First-principles data

1. Zr₂IrAs (P2₁/m, no. 11): DFT-r2SCAN hull distance 55 meV atom⁻¹, atomisation energy per atom 6.44 eV atom⁻¹, DOS(EF) 0.57 per eV per atom, bare linear specific-heat coefficient γb 5.40 mJ/(mol K²), theoretical density 9.75 g/cm3, formation enthalpy with spin-orbit coupling -1.096 eV atom⁻¹